Simulation summary

At the SevenNet-0 (machine-learned potential) level, SrKSiO3F (No. 187) shows a frequency of the lowest Γ-point optical mode (negative values denote imaginary frequencies) of -118.7 1/cm.
According to MACE-MPA-0 (machine-learned potential), BAl3P3Sb (No. 156) has a frequency of the lowest Γ-point optical mode (negative values denote imaginary frequencies) of 50.75 1/cm.
At the DFT (PBEsol) level, MgLi2SiSe4 (Pmn21) shows a frequency of the lowest Γ-point optical mode (negative values denote imaginary frequencies) of 44.02 1/cm, an average high-frequency dielectric constant of 5.000 and a long-wavelength index of refraction (isotropic average) of 2.236.
According to MACE-MPA-0 (machine-learned potential), the nickel molybdenum selenide NiMo3Se8 (No. 148) has a frequency of the lowest Γ-point optical mode (negative values denote imaginary frequencies) of 17.91 1/cm.
At the PET-OMat-S (machine-learned potential) level, the zirconium tantalum carbide ZrTa2C (No. 65) ((001) biaxial strain, ε = +2%) shows a frequency of the lowest Γ-point optical mode (negative values denote imaginary frequencies) of 120.9 1/cm.
At the CHGNet 0.3.0 (machine-learned potential) level, the strontium copper zinc oxide Sr2CuZnO4 (No. 123) ((001) biaxial strain, ε = +2%) shows a frequency of the lowest Γ-point optical mode (negative values denote imaginary frequencies) of 39.30 1/cm.
According to vdW-DF, BaSrPBr (R3m) has a frequency of the lowest Γ-point optical mode (negative values denote imaginary frequencies) of 58.06 1/cm.
At the DFT (PBEsol) level, SnPbBa2Se3S (No. 6) shows a frequency of the lowest Γ-point optical mode (negative values denote imaginary frequencies) of 33.53 1/cm.
According to DFT (PBEsol), Ga2In3P2Sb3 (No. 5) ((010) biaxial strain, ε = -0.8%) has a frequency of the lowest Γ-point optical mode (negative values denote imaginary frequencies) of 56.56 1/cm.
At the HSE06 hybrid DFT level, NiBi2 (C2/m) (+2.4% uniaxial strain along [001]) shows a frequency of the lowest Γ-point optical mode (negative values denote imaginary frequencies) of 48.32 1/cm.
According to DFT (PBEsol), chalcopyrite SnMgP2 has a frequency of the lowest Γ-point optical mode (negative values denote imaginary frequencies) of 80.41 1/cm, an average lattice thermal conductivity at 300 K of 14.29 W/(m K), a κ_L (⊥ c, 300 K) of 13.77 W/(m K), a lattice thermal conductivity parallel to c (300 K) of 15.31 W/(m K) and a Tr(κ_L)/3 at 300 K with zero isotopic mass variance of 14.86 W/(m K).
At the SG4 level, MoPt2-type Pt2V ((010) biaxial strain, ε = -1.5%) shows a frequency of the lowest Γ-point optical mode (negative values denote imaginary frequencies) of 112.0 1/cm.
According to r2SCAN meta-GGA, the magnesium copper indium selenide Mg2CuInSe4 (No. 121) has a frequency of the lowest Γ-point optical mode (negative values denote imaginary frequencies) of 66.69 1/cm, an average lattice thermal conductivity at 300 K of 6.819 W/(m K), a κ_L (⊥ c, 300 K) of 7.266 W/(m K) and a Tr(κ_L)/3 at 300 K with zero isotopic mass variance of 6.942 W/(m K).
At the DFT (PBEsol) level, inverse spinel Ga2MgO4 (No. 74) shows a frequency of the lowest Γ-point optical mode (negative values denote imaginary frequencies) of 139.2 1/cm, an average lattice thermal conductivity at 300 K of 26.56 W/(m K) and a Tr(κ_L)/3 at 300 K with zero isotopic mass variance of 26.97 W/(m K). Measurements on Ga2MgO4 (spinel, Fd-3m) find a thermal conductivity of 16.26 W/(m K) (single crystal, 298 K).
According to r2SCAN meta-GGA, Ag2CaBaTe2F2 (No. 99) (at 2 gigapascals) has a frequency of the lowest Γ-point optical mode (negative values denote imaginary frequencies) of 53.29 1/cm, an average high-frequency dielectric constant of 5.978 and a long-wavelength index of refraction (isotropic average) of 2.445.
At the MACE-MPA-0 (machine-learned potential) level, B11 AgTi (+0.8% [110] uniaxial strain) shows a frequency of the lowest Γ-point optical mode (negative values denote imaginary frequencies) of 83.74 1/cm.
According to DFT (PBEsol), the La-Cu-Ga compound LaCu2Ga (No. 166) has a frequency of the lowest Γ-point optical mode (negative values denote imaginary frequencies) of 73.69 1/cm.
According to r2SCAN meta-GGA, the cadmium aluminum sulfide CdAl2S4 (No. 82) (fixed CdAl2Se4 cell) has a frequency of the lowest Γ-point optical mode (negative values denote imaginary frequencies) of 86.75 1/cm, an average high-frequency dielectric constant of 4.399, a long-wavelength index of refraction (isotropic average) of 2.097 and an extraordinary minus ordinary refractive index of -0.027.
According to SevenNet-l3i5 (machine-learned potential), the sodium neodymium oxide NaNdO2 (No. 166) has a frequency of the lowest Γ-point optical mode (negative values denote imaginary frequencies) of 103.4 1/cm.
At the r2SCAN+D3(BJ) level, Mo2SSe2Te (No. 6) ((001) biaxial strain, ε = -1%) shows a frequency of the lowest Γ-point optical mode (negative values denote imaginary frequencies) of 108.3 1/cm.
At the PET-MAD-S 1.6 (machine-learned potential) level, Cu3AsS4 (No. 215) ((111) biaxial strain, ε = +1%) shows a frequency of the lowest Γ-point optical mode (negative values denote imaginary frequencies) of 84.17 1/cm.
According to HSE06 hybrid DFT, Hf3ZrCN3 (Pmmm) has a frequency of the lowest Γ-point optical mode (negative values denote imaginary frequencies) of 118.3 1/cm.
At the PET-OMat-S (machine-learned potential) level, Zn8SeTe7 (No. 156) shows a frequency of the lowest Γ-point optical mode (negative values denote imaginary frequencies) of 19.97 1/cm.
According to DFT (PBEsol), the cobalt silicide CoSi (No. 62) ((001) biaxial strain, ε = -1.2%) has a frequency of the lowest Γ-point optical mode (negative values denote imaginary frequencies) of 140.7 1/cm.